- GaMg$_2$La$_3$ in P$\bar{3}$m1, no. 164: DFT-r2SCAN field gradient Vzz (Mg) 0.10 ×10²¹ V/m², field gradient's asymmetry (Mg) 0.00, quadrupole coupling size (Mg) 0.472 MHz, highest NQR line (Mg) 0.142 MHz, field gradient Vzz (Ga) 0.15 ×10²¹ V/m², field gradient's asymmetry (Ga) 0.00
- Ag$_3$PdSr$_4$ in Pmm2, no. 25: DFT-r2SCAN field gradient Vzz (Pd) -4.52 ×10²¹ V/m², field gradient's asymmetry (Pd) 0.86, quadrupole coupling size (Pd) 72.1 MHz, highest NQR line (Pd) 19.5 MHz
- Cu$_{10}$LaSr in Pmmm, no. 47: DFT-r2SCAN field gradient Vzz (Sr) 7.46 ×10²¹ V/m², field gradient's asymmetry (Sr) 0.10, quadrupole coupling size (Sr) 55.0 MHz, highest NQR line (Sr) 9.16 MHz, field gradient Vzz (La) 11.7 ×10²¹ V/m², field gradient's asymmetry (La) 0.01
- Al$_2$AgSc$_6$ in P4$_2$/mnm, no. 136: DFT-r2SCAN field gradient Vzz (Ag) -1.06 ×10²¹ V/m², field gradient's asymmetry (Ag) 0.80, field gradient Vzz (Al) -0.68 ×10²¹ V/m², field gradient's asymmetry (Al) 0.59, quadrupole coupling size (Al) 2.40 MHz, highest NQR line (Al) 0.679 MHz
- LaCoGa2 in Cmmm: DFT-r2SCAN field gradient Vzz (La) 7.57 ×10²¹ V/m², field gradient's asymmetry (La) 0.07, quadrupole coupling size (La) 37.7 MHz, highest NQR line (La) 8.07 MHz, field gradient Vzz (Co) -5.84 ×10²¹ V/m², field gradient's asymmetry (Co) 0.44
- LiP$_5$ in Pna2$_1$, no. 33: DFT-r2SCAN field gradient Vzz (Li) 0.139 ×10²¹ V/m², field gradient's asymmetry (Li) 0.64, quadrupole coupling size (Li) 0.134 MHz, highest NQR line (Li) 0.071 MHz
- Rh$_6$Hf$_5$Mg in Immm, no. 71: DFT-r2SCAN field gradient Vzz (Mg) -0.36 ×10²¹ V/m², field gradient's asymmetry (Mg) 0.47, quadrupole coupling size (Mg) 1.76 MHz, highest NQR line (Mg) 0.506 MHz
- InLiP$_2$Se$_6$ in C2, no. 5: r2SCAN+rVV10 field gradient Vzz (Li) -0.025 ×10²¹ V/m², field gradient's asymmetry (Li) 0.22, quadrupole coupling size (Li) 0.024 MHz, highest NQR line (Li) 0.012 MHz, field gradient Vzz (In) -1.43 ×10²¹ V/m², field gradient's asymmetry (In) 0.05